Calculations on CaIn (space group I4/mmm) with r2SCAN yield a net moment of 0.00 μB per formula unit.
Calculations on BaB₂O₄ (space group Pbcn) with r2SCAN yield a net moment of 0.00 μB per formula unit.
With r2SCAN, we obtain for ScMoN₂ (space group R3̄m) a net moment of 0.00 μB per formula unit.
With r2SCAN+rVV10, we obtain for AcAlI (space group P3̄m1) a net moment of 0.25 μB per formula unit.
Calculations on Nb2MoB6 (space group P6/mmm) with r2SCAN (remark: the magnetic order is undecided) yield a net moment of 0.00 μB per formula unit.
With r2SCAN+rVV10, we obtain for NbNi3P3 (space group Pbam) a net moment of 0.00 μB per formula unit.
Calculations on BeB₂ (space group Cmcm) with r2SCAN yield a net moment of 0.00 μB per formula unit.
Calculations on CaScO₂Cl (space group C2/m) with r2SCAN yield a net moment of 0.00 μB per formula unit.
With LDA, we obtain for CoIn₂TiO₆ (space group P6̄m2) (remark: another spin order may be lower) a net moment of 0.89 μB per formula unit.
With r2SCAN, we obtain for Ba₃Ti₂O₇ (space group Fmm2) a net moment of 0.00 μB per formula unit.
Calculations on CsCl-type YPd with r2SCAN yield a net moment of 0.00 μB per formula unit.
With r2SCAN, we obtain for La₃Fe₂O₇ (space group I4/mmm) (remark: another spin order may be lower) a net moment of 8.55 μB per formula unit.